Within r²SCAN+rVV10, ordered Ba3Sb1.5As0.5 in P21/c, #14 is found to have an electrons per atom (filled shells, As 4s) of 1.8, a band centre from the valence band top (filled shells, As 4s) of -8.67 eV, an electrons per atom (filled shells, As 4p) of 5.0 and a band centre from the valence band top (filled shells, As 4p) of -0.76 eV.
Al5Au3Y2 in Cmc21, #36 was studied in r2SCAN, where its density equals 7.93 g/cm³, its energy above competing phases equals 18 meV/atom, its cohesive energy equals 4.37 eV/atom and its states at Fermi level equals 0.29 per eV per atom.
Within r²SCAN with spin–orbit coupling, electrons in the conduction band of SbSiSe3 in R-3, #148 (remark: The undoped crystal's own electrons and holes change the coefficient by 10 μV/K or more up to 10¹⁸ per cm³ at 900 K, and the second set's often at heavier doping and lower temperature too. Those values hang on the gap, and on giving electrons and holes the same relaxation time. r2SCAN usually makes a gap too narrow. HSE06 gives these bands a gap of 0.89 eV) is found to have a highest power factor over relaxation time (with a coefficient of at least 100 microvolt per K, 300 K) of 2.0 ×10¹⁰ W/(m K² s).
Within HSE06+D3, C3H9ClSi in P21/m, #11 (external pressure of 1.5 GPa) is found to have a longest distance from Cl to its first shell of neighbours of 2.097 Å and a change in volume of -12.47 %.
In2Ba3P4 in C2/c, #15 was studied in HSE06 with spin–orbit coupling, where its undoped Seebeck coefficient (best conducting, 900 K) equals 536 μV/K, its undoped Seebeck coefficient (second, 900 K) equals -462 μV/K and its undoped Seebeck coefficient (third, 900 K) equals 5 μV/K.
Within r2SCAN, a-(Hf0.62Zr0.38)O2 (remark: a learned potential made the glass) is found to have a static dielectric constant of 19.812.
Within r²SCAN+U, Ce2Br5 in P21/m, #11 is found to have a magnetisation of 0.15 T.
Zn2Au2Pd in R-3m, #166 was studied in r2SCAN, where its phonon energy below which half of the resistivity at 77 K lies equals 4.7 meV.
Within r²SCAN+U shifted to the HSE06 gap, MnNaRb2F6 in I4/mmm, #139 is found to have a refractive index at 589 nm (across c) of 1.51 and a refractive index at 589 nm (along c) of 1.45.
Within r2SCAN, a (110) slab of Pd3SrO4 in Pm-3n, #223 (Pd-terminated, with PdO2 beneath) is found to have a work function of 4.40 eV.
Within r²SCAN+rVV10, Zn2P2S6 in C2/m, #12 (evaluated at temperature T = 300 K) is found to have a frequency below which heat is carried in 100 nm grains (50%) of 42 cm-1 and a frequency below which heat is carried in 100 nm grains (90%) of 147 cm-1.
ordered Hf0.5Zr0.5O2 in Cmmm, #65 was studied in LDA, where its volume equals 12.3 Å³ per atom.